| Compound | Symmetry | Functional | Unit cell volume (8 atoms) [Å³] |
|---|---|---|---|
| SbClBr2 | P1, #1 | r²SCAN+D3(BJ) | 278.1 |